With SevenNet-0 (machine-learned potential), we obtain for CSi7 (P-4m2) a cell volume V (8 atoms) of 137.9 Å³.

Calculations on GeNbCl5F3 (P-1) with r²SCAN+rVV10 yield a volume of the unit cell of 466.6 Å³ and a number of formula units Z of 2.

Calculations on Au2Al2Se3Te (C2) with PET-MAD-S 1.6 (machine-learned potential) yield a cell volume V of 408.4 Å³, a number of atoms in the cell of 16 and a volume per atom of 25.52 Å³.

Calculations on TiNi2B (Fm-3m) with RPBE yield a unit cell volume of 174.6 Å³ and a number of formula units Z of 4.

Calculations on Au7Cu (I4/mmm) with vdW-DF3-opt2 yield a volume of the unit cell of 268.9 Å³ and a number of atoms in the cell of 16.

Calculations on TiRuAl2 (I-4m2) with r2SCAN yield a unit cell volume of 114.5 Å³ and a number of atoms in the cell of 8.

Calculations on WMoP2I2 (Pmc2_1) with rev-vdW-DF2 yield a unit cell volume (12 atoms) of 266.9 Å³ and a volume per atom of 22.24 Å³.

Calculations on zirconium germanate (Cm) with MACE-MPA-0 (machine-learned potential) yield a unit cell volume (Z = 4) of 323.9 Å³.